TaNi2Ir (Amm2)
functional: r2SCAN
spectral reflectance R(λ) at 450 nm: 57 %
spectral reflectance R(λ) at 550 nm: 58 %
spectral reflectance R(λ) at 633 nm: 57 %
spectral reflectance R(λ) at 650 nm: 57 %

antifluorite magnesium stannide, N on the Sn site (N<sub>Sn</sub>)
functional: r²SCAN with HSE06 band edges
(+/0) level relative to the valence band maximum: 0.06 eV
(+/0) level's depth below the conduction band minimum: 0.14 eV

Ni<sub>4</sub>Ti<sub>3</sub>Sb<sub>4</sub> (I-42m, tetragonal)
functional: r2SCAN
remark: without LO-TO splitting
highest-frequency Γ mode without LO–TO splitting: 282 cm-1

ZnCaSrP<sub>2</sub> (Cmc2<sub>1</sub>, orthorhombic)
functional: r2SCAN
remark: signs depend on the cell's orientation
EO coefficient r23: -3.74 pm/V
EO coefficient r42: -2.94 pm/V
EO coefficient r51: -0.87 pm/V
EO coefficient r33: -0.40 pm/V
EO coefficient r13: 0.12 pm/V